Computed values

trigonal RhTaTe2 [P3m1, #156] by r2SCAN+rVV10 -> ρ 8.68 g/cm3, formation energy with respect to competing phases 22 meV per atom, atomization energy per atom 5.27 eV per atom
tetragonal Pd2ScBa [P4/nmm, #129] by DFT-r2SCAN -> ρ 5.49 g/cm3, atomization energy per atom 4.17 eV per atom, total DOS at the Fermi energy 0.687 per eV per atom
tetragonal La2SbP [P4/mmm, #123] by DFT-PBEsol -> ρ 5.912 g/cm3, average nearest-neighbour interatomic distance 3.114 Å, average distance between P and its 6 nearest neighbours 3.115 Å, average distance between Sb and its 6 nearest neighbours 3.115 Å
trigonal Zn2CaAs2 [P-3m1, #164] by DFT-r2SCAN -> ρ 5.12 g/cm3, formation energy with respect to competing phases -95 meV per atom, atomization energy per atom 2.96 eV per atom [observed: density 5.06 g/cm³ (CaAl2Si2 type, X-ray density, X-ray diffraction)]
tetragonal MnSbO4 [I41md, #109] by r2SCAN+rVV10 -> ρ 6.10 g/cm3, formation energy with respect to competing phases -10 meV per atom, atomization energy per atom 4.79 eV per atom, total DOS at the Fermi energy 0.12 per eV per atom
orthorhombic IrB3S3 [Cmc21, #36] by DFT-PBEsol -> ρ 6.39 g/cm3
tetragonal Th4BiPbN4 [P4/mmm, #123] by DFT-PBEsol -> ρ 10.22 g/cm3, total DOS at the Fermi energy 0.46 per eV per atom
trigonal Ti7C [P3m1, #156] by DFT-PBEsol -> ρ 4.67 g/cm3, total DOS at the Fermi energy 0.84 per eV per atom
tetragonal Mn3Sr2P2S2 [P4/nmm, #129] by r2SCAN+rVV10 -> ρ 3.92 g/cm3, formation energy with respect to competing phases 160 meV per atom, atomization energy per atom 4.33 eV per atom, total DOS at the Fermi energy 0.06 per eV per atom
triclinic Au2Pd3Ni2O8 [P-1, #2] by r2SCAN+U -> ρ 7.66 g/cm3
rhombohedral Cu2LaLi2Si2 [R-3m, #166] by DFT-r2SCAN -> ρ 4.59 g/cm3, formation energy with respect to competing phases 20 meV per atom, atomization energy per atom 3.90 eV per atom, total DOS at the Fermi energy 0.28 per eV per atom
Na3(CO3)F [R-3c] by DFT-r2SCAN -> ρ 2.75 g/cm3, atomization energy per atom 4.67 eV per atom